Calculated properties

With DFT (r2SCAN), we obtain for NdPt2Si2 (P4/nmm, No. 129) a plasma frequency of 4.81 eV, a rms Fermi velocity of 5.74 ×10⁵ m/s, a resistivity times mean free path of 13.0 ×10⁻¹⁶ Ω m², a lowest plasma frequency of 3.13 eV, a highest plasma frequency of 5.46 eV and a resistivity times mean free path along best axis of 10.3 ×10⁻¹⁶ Ω m².
Calculations on CaLaPt2Si2 (P-3m1, No. 164) with DFT (r2SCAN) yield a plasma frequency of 4.69 eV, a rms Fermi velocity of 4.73 ×10⁵ m/s, a resistivity times mean free path of 13.3 ×10⁻¹⁶ Ω m², a lowest plasma frequency of 1.99 eV, a highest plasma frequency of 5.57 eV and a resistivity times mean free path along best axis of 10.1 ×10⁻¹⁶ Ω m².
Calculations on Ho4NiGa12 (Im-3m, No. 229) with DFT (r2SCAN) yield a plasma frequency of 3.37 eV, a rms Fermi velocity of 6.43 ×10⁵ m/s and a resistivity times mean free path of 30.0 ×10⁻¹⁶ Ω m².
With DFT (r2SCAN), we obtain for IrGa2Al6 (P-62m, No. 189) a plasma frequency of 6.58 eV, a rms Fermi velocity of 10.5 ×10⁵ m/s, a resistivity times mean free path of 12.4 ×10⁻¹⁶ Ω m², a lowest plasma frequency of 5.17 eV, a highest plasma frequency of 8.74 eV and a resistivity times mean free path along best axis of 7.30 ×10⁻¹⁶ Ω m².
With DFT (r2SCAN), we obtain for Li4AlIrO6 (C2, No. 5) a plasma frequency of 0.57 eV, a rms Fermi velocity of 1.15 ×10⁵ m/s, a resistivity times mean free path of 186 ×10⁻¹⁶ Ω m², a lowest plasma frequency of 0.35 eV, a highest plasma frequency of 0.77 eV and a resistivity times mean free path along best axis of 109 ×10⁻¹⁶ Ω m².
With r²SCAN+rVV10, we obtain for PdCrTe6 (P-1) a plasma frequency of 1.98 eV, a rms Fermi velocity of 3.27 ×10⁵ m/s, a resistivity times mean free path of 44.1 ×10⁻¹⁶ Ω m², a lowest plasma frequency of 1.67 eV, a highest plasma frequency of 2.31 eV and a resistivity times mean free path along best axis of 33.0 ×10⁻¹⁶ Ω m².
With DFT (r2SCAN), we obtain for Sr3Zn3Ga2 (Cmcm) a plasma frequency of 2.96 eV, a rms Fermi velocity of 4.11 ×10⁵ m/s, a resistivity times mean free path of 24.8 ×10⁻¹⁶ Ω m², a lowest plasma frequency of 2.03 eV, a highest plasma frequency of 3.60 eV and a resistivity times mean free path along best axis of 16.4 ×10⁻¹⁶ Ω m².
Calculations on Sr3Pd2Al3 (Pnma, No. 62) with DFT (r2SCAN) yield a plasma frequency of 1.76 eV, a rms Fermi velocity of 2.13 ×10⁵ m/s, a resistivity times mean free path of 36.5 ×10⁻¹⁶ Ω m², a lowest plasma frequency of 1.64 eV, a highest plasma frequency of 1.95 eV and a resistivity times mean free path along best axis of 31.3 ×10⁻¹⁶ Ω m².